{"formula": "rocksaline MgMoN2", "case": "3 GPa", "xc": "GGA-PBEsol", "third-law entropy at 298.15 K [J/(mol K)]": 48.00}
{"formula": "Bi12NiO20", "sg": "#5", "xc": "r2SCAN+U", "heat capacity at constant volume (50 K) [J/(mol K)]": 224, "heat capacity at constant volume (100 K) [J/(mol K)]": 403, "heat capacity at constant volume (200 K) [J/(mol K)]": 604, "heat capacity at constant volume (298 K) [J/(mol K)]": 700, "heat capacity at constant volume (600 K) [J/(mol K)]": 785, "heat capacity at constant volume (1000 K) [J/(mol K)]": 808}
{"formula": "Ta2NbSi2", "sg": "P4/mbm", "xc": "PBEsol+DMFT", "Sommerfeld parameter γ [mJ/(mol K²)]": 8.105}
{"formula": "Cu3F8Ru", "sg": "#5", "xc": "r²SCAN", "formation energy relative to the convex hull [meV per atom]": 133, "cohesion energy [eV/atom]": 3.74, "DOS(EF) [per eV per atom]": 0.18, "band-structure Sommerfeld coefficient γ_band [mJ/(mol K²)]": 5.2, "ρ [g cm⁻³]": 4.64}
{"formula": "Na2CuP", "sg": "Cmcm", "xc": "r²SCAN", "S_vib(50 K) [J/(mol K)]": 12.0, "S_vib(100 K) [J/(mol K)]": 43.6, "S_vib(200 K) [J/(mol K)]": 96.0, "S_vib(298 K) [J/(mol K)]": 132.0, "S_vib(600 K) [J/(mol K)]": 199.6, "S_vib(1000 K) [J/(mol K)]": 250.0}
{"formula": "InTi3(110)", "sg": "#225", "case": "9.3 Å thick film", "xc": "PBEsol+DMFT", "Sommerfeld parameter γ [mJ/(mol K²)]": 21.580}
{"formula": "Ca2Se6Tl3U", "sg": "#12", "xc": "r2SCAN+rVV10", "S_vib(50 K) [J/(mol K)]": 112, "S_vib(100 K) [J/(mol K)]": 247, "S_vib(200 K) [J/(mol K)]": 430, "S_vib(298 K) [J/(mol K)]": 544, "S_vib(600 K) [J/(mol K)]": 750, "S_vib(1000 K) [J/(mol K)]": 902}
{"formula": "ordered AgGa0.5Al0.5S2", "sg": "#82", "xc": "r²SCAN", "heat capacity at constant volume (50 K) [J/(mol K)]": 30.0, "heat capacity at constant volume (100 K) [J/(mol K)]": 53.6, "heat capacity at constant volume (200 K) [J/(mol K)]": 79.6, "heat capacity at constant volume (298 K) [J/(mol K)]": 89.2, "heat capacity at constant volume (600 K) [J/(mol K)]": 96.8, "heat capacity at constant volume (1000 K) [J/(mol K)]": 98.8}
{"formula": "ordered ScHf0.25Zr0.75", "sg": "#12", "xc": "r²SCAN", "formation energy relative to the convex hull [meV per atom]": 69, "cohesion energy [eV/atom]": 4.89, "DOS(EF) [per eV per atom]": 1.56, "band-structure Sommerfeld coefficient γ_band [mJ/(mol K²)]": 7.34, "ρ [g cm⁻³]": 5.54, "ΔEf with SOC [eV/atom]": 0.052}
{"formula": "Sb3SiV2", "sg": "#115", "case": "at the lattice parameters of Ti2SiSb3", "xc": "PBEsol+DMFT", "Sommerfeld parameter γ [mJ/(mol K²)]": 16.422}
{"formula": "Al3Ir2Mn", "sg": "#123", "xc": "PBEsol+DMFT", "Sommerfeld parameter γ [mJ/(mol K²)]": 41.040}
{"formula": "Sr2MgAg3Bi4", "sg": "P-4m2", "xc": "r2SCAN+rVV10", "formation energy relative to the convex hull [meV per atom]": 71, "cohesion energy [eV/atom]": 2.98, "DOS(EF) [per eV per atom]": 0.13, "band-structure Sommerfeld coefficient γ_band [mJ/(mol K²)]": 3.1, "ρ [g cm⁻³]": 7.94, "ΔEf with SOC [eV/atom]": -0.415}
{"formula": "Mg2Pd9Y", "sg": "#123", "xc": "r²SCAN", "formation energy relative to the convex hull [meV per atom]": 18, "cohesion energy [eV/atom]": 4.29, "DOS(EF) [per eV per atom]": 0.92, "band-structure Sommerfeld coefficient γ_band [mJ/(mol K²)]": 25.9, "ρ [g cm⁻³]": 9.54}
{"formula": "Ir2PdRh4", "sg": "#166", "xc": "r²SCAN", "formation energy relative to the convex hull [meV per atom]": 28, "cohesion energy [eV/atom]": 5.72, "DOS(EF) [per eV per atom]": 1.25, "band-structure Sommerfeld coefficient γ_band [mJ/(mol K²)]": 20.58, "ρ [g cm⁻³]": 15.27, "ΔEf with SOC [eV/atom]": -0.001}
{"formula": "IrNiPt2Ta2Zn2", "sg": "#21", "case": "+0.8% isotropic strain within the (001) plane", "xc": "PBEsol+DMFT", "Sommerfeld parameter γ [mJ/(mol K²)]": 17.840}
{"formula": "orthorhombic ClO4Rb", "xc": "r²SCAN", "heat capacity at constant volume (50 K) [J/(mol K)]": 47.4, "heat capacity at constant volume (100 K) [J/(mol K)]": 67.2, "heat capacity at constant volume (200 K) [J/(mol K)]": 86.4, "heat capacity at constant volume (298 K) [J/(mol K)]": 102.6, "heat capacity at constant volume (600 K) [J/(mol K)]": 130.2, "heat capacity at constant volume (1000 K) [J/(mol K)]": 141.6}
{"formula": "CoCuRu2Ti4", "sg": "#38", "xc": "PBEsol+DMFT", "Sommerfeld parameter γ [mJ/(mol K²)]": 17.064}
{"formula": "Ag3Mg2Zn", "sg": "#65", "xc": "r²SCAN", "formation energy relative to the convex hull [meV per atom]": 7, "cohesion energy [eV/atom]": 2.41, "DOS(EF) [per eV per atom]": 0.24, "band-structure Sommerfeld coefficient γ_band [mJ/(mol K²)]": 3.42, "ρ [g cm⁻³]": 7.08}
{"formula": "In2Rh", "sg": "#140", "xc": "PBEsol+DMFT", "Sommerfeld parameter γ [mJ/(mol K²)]": 3.702}
{"formula": "Ba3Nb2S7", "sg": "#139", "xc": "r2SCAN, harmonic", "r2SCAN ratio of the top to the bottom of the first phonon gap (1 if gapless)": 1.03, "r2SCAN zero-point vibrational energy [meV per atom]": 32.3, "r2SCAN vibrational entropy at 298 K [J/(mol K)]": 424}
{"formula": "NiTeV", "sg": "#164", "xc": "r2SCAN+rVV10", "formation energy relative to the convex hull [meV per atom]": 157, "cohesion energy [eV/atom]": 4.39, "DOS(EF) [per eV per atom]": 0.74, "band-structure Sommerfeld coefficient γ_band [mJ/(mol K²)]": 5.22, "ρ [g cm⁻³]": 7.08, "ΔEf with SOC [eV/atom]": -0.264}
{"formula": "CaHfSb2", "sg": "#166", "xc": "r2SCAN+rVV10, harmonic", "r2SCAN ratio of the top to the bottom of the first phonon gap (1 if gapless)": 1, "r2SCAN zero-point vibrational energy [meV per atom]": 23.5, "r2SCAN vibrational entropy at 298 K [J/(mol K)]": 159.2}
{"formula": "α-PbO2-type F2Mg", "xc": "a learned potential, harmonic, at constant volume, without any electrons' part, on a structure that the potential relaxed and DFT didn't", "lattice specific heat Cv at 298 K (harmonic phonons, ML potential) [J/(mol K)]": 59.4, "experiment": "F2Mg (P42/mnm): heat capacity = 62.7 J/(mol K)"}
{"formula": "GeInIr", "sg": "#62", "xc": "r²SCAN", "formation energy relative to the convex hull [meV per atom]": 56, "cohesion energy [eV/atom]": 4.71, "DOS(EF) [per eV per atom]": 0.42, "band-structure Sommerfeld coefficient γ_band [mJ/(mol K²)]": 2.97, "ρ [g cm⁻³]": 12.06, "ΔEf with SOC [eV/atom]": -0.228}